Crystal	Symmetry	Method	Hole mass (harmonic mean over directions) [m_e]	Energy of mixing from MgCdZn2Te4 and MgCdZn2Se4 in the R3m structure [meV/atom]
monoclinic ordered Mg0.25Cd0.25Zn0.5Te0.25Se0.75	Pm	r2SCAN	0.371	37.88